With GFN1-xTB (tight binding), we obtain for monoclinic SnSi11 (No. 8) a unit cell volume of 543.3 Å³ and a number of atoms in the cell of 24.
Calculations on monoclinic Ge5Se6 (No. 12) with DFT-r2SCAN yield a unit-cell volume of 501.6 Å³ and a number of atoms in the cell of 22.
Calculations on hexagonal Be (No. 194) with DFT-PBE yield a unit cell volume (2 atoms) of 16.01 Å³ and a volume per atom of 8.003 Å³.
With r²SCAN+U, we obtain for monoclinic V2B2O5 (No. 14) a volume of the unit cell (36 atoms) of 362.2 Å³ and a volume per atom of 10.06 Å³.
Calculations on hohmannite (Fe2O(SO4)2·8H2O) (No. 2) with r²SCAN+U+rVV10 yield a unit cell volume of 656.4 Å³, a number of atoms in the cell of 74 and a volume per atom of 8.870 Å³.
With DFT-r2SCAN, we obtain for Sc3Se4 (Cmmm) a unit cell volume (Z = 2) of 318.9 Å³ and a volume per atom of 22.78 Å³.
With DFT-r2SCAN, we obtain for triclinic LiAl(PO4)(OH) (No. 2) a unit cell volume of 160.7 Å³ and a number of formula units Z of 2.
With DFT-r2SCAN, we obtain for orthorhombic Li12AgTi5Si6O29 (No. 35) a volume of the unit cell (106 atoms) of 1100 Å³.
With optB88-vdW, we obtain for rock-salt TiC (Fm-3m) a volume of the unit cell of 81.90 Å³, a number of atoms in the cell of 8 and a volume per atom of 10.24 Å³.
With DFT-PBE, we obtain for cubic YTiO3 (No. 221) a unit-cell volume of 58.73 Å³ and a number of atoms in the cell of 5.
Calculations on trigonal KLiBe2As2 (No. 164) with DFT-r2SCAN yield a cell volume of 113.2 Å³, a number of atoms in the cell of 6 and a volume per atom of 18.86 Å³.
With DFT-PBEsol, we obtain for tetragonal LaCoAl5 (No. 123) a cell volume (7 atoms) of 127.1 Å³.
Calculations on Nd2Fe17N3 (R-3m) with DFT-r2SCAN yield a unit-cell volume (hexagonal axes) of 842.8 Å³ and a number of atoms in the cell of 66.
Calculations on tetragonal Au4In (No. 87) with PET-OMAD-S (machine-learned potential) yield a unit cell volume of 176.8 Å³ and a number of atoms in the cell of 10.
With PET-OMat-S (machine-learned potential), we obtain for orthorhombic Ti4Pd4AgAu3 (No. 44) a unit cell volume of 391.8 Å³ and a number of formula units Z of 2.
With DFT-PBE, we obtain for orthorhombic Ge5Si (No. 44) a cell volume (Z = 2) of 279.4 Å³ and a volume per atom of 23.29 Å³.